First-principles data

compound, space group, system, method, remark, result
Sc4C3, I-43d, -, DFT-r2SCAN, -, molar heat capacity at constant volume at 50 K 12.6 J/(mol K); molar heat capacity at constant volume at 100 K 51.1 J/(mol K); molar heat capacity at constant volume at 200 K 109.2 J/(mol K); molar heat capacity at constant volume at 298 K 137.2 J/(mol K); molar heat capacity at constant volume at 600 K 163.8 J/(mol K); molar heat capacity at constant volume at 1000 K 170.1 J/(mol K)
Co3Al3Si4, Im-3m, -, DFT-r2SCAN, -, vib. entropy (50 K) 7 J/(mol K); vib. entropy (100 K) 43 J/(mol K); vib. entropy (200 K) 139 J/(mol K); vib. entropy (298 K) 218 J/(mol K); vib. entropy (600 K) 379 J/(mol K); vib. entropy (1000 K) 503 J/(mol K)
Ni₂ScP₂, I4/mmm, -, PBEsol+DMFT, -, Sommerfeld coefficient γ 3.595 mJ/(mol K²)
Sn₃Sr₉N₂, P3̄m1, -, "r²SCAN, harmonic", -, "upper bound over lower bound of the lowest forbidden phonon frequency range (DFT-r2SCAN, 1 if there is none) 1.08; zero-point energy E_ZP from r2SCAN phonons 24.3 meV/atom; phonon entropy at 298 K calculated with r2SCAN 595 J/(mol K)"
PdCrTiO6, P42nm, -, DFT-r2SCAN, -, vib. entropy (50 K) 5.4 J/(mol K); vib. entropy (100 K) 26.1 J/(mol K); vib. entropy (200 K) 85.5 J/(mol K); vib. entropy (298 K) 143.1 J/(mol K); vib. entropy (600 K) 274.5 J/(mol K); vib. entropy (1000 K) 382.5 J/(mol K)
ZnCuRhMg, F4̄3m, -, DFT-r2SCAN, -, E_above_hull 42 meV/atom; atomisation energy per atom 3.44 eV/atom; density of states at the Fermi level 0.38 per eV per atom; unenhanced Sommerfeld coefficient γ 3.60 mJ/(mol K²); crystallographic density D_x 7.76 g/cm^3
HfGe, Fm3̄m, -, DFT-r2SCAN, -, E_above_hull 6 meV/atom; atomisation energy per atom 5.81 eV/atom; density of states at the Fermi level 0.21 per eV per atom; unenhanced Sommerfeld coefficient γ 0.98 mJ/(mol K²); crystallographic density D_x 10.5 g/cm^3; ΔE_f with SOC -0.690 eV/atom
Dy2HfS5, Pnma, -, DFT-r2SCAN, -, molar heat capacity at constant volume at 50 K 48.0 J/(mol K); molar heat capacity at constant volume at 100 K 108.8 J/(mol K); molar heat capacity at constant volume at 200 K 164.8 J/(mol K); molar heat capacity at constant volume at 298 K 182.4 J/(mol K); molar heat capacity at constant volume at 600 K 195.2 J/(mol K); molar heat capacity at constant volume at 1000 K 197.6 J/(mol K)
Si₀.₇₂B₀.₂₈O₁.₈₆ glass, -, -, r²SCAN+rVV10, a learned potential made the glass; the cells have voids, vibrational entropy at 300 K 1.66 k_B per atom; zero-point vibrational energy 112 meV/atom
PdTlF₃, Pm3̄m, -, DFT-r2SCAN, -, molar heat capacity at constant volume at 50 K 49.5 J/(mol K); molar heat capacity at constant volume at 100 K 80.5 J/(mol K); molar heat capacity at constant volume at 200 K 105.5 J/(mol K); molar heat capacity at constant volume at 298 K 114.5 J/(mol K); molar heat capacity at constant volume at 600 K 122.0 J/(mol K); molar heat capacity at constant volume at 1000 K 123.5 J/(mol K)
CuPtNi, I4mm, -, DFT-r2SCAN, -, E_above_hull 87 meV/atom; atomisation energy per atom 4.79 eV/atom; density of states at the Fermi level 0.93 per eV per atom; unenhanced Sommerfeld coefficient γ 6.60 mJ/(mol K²); crystallographic density D_x 13.97 g/cm^3; ΔE_f with SOC -0.045 eV/atom
HfTiVTe6, P3m1, "+1.6% biaxial strain in the (0001) plane, other dimensions held", PBEsol+DMFT, -, Sommerfeld coefficient γ 39.312 mJ/(mol K²)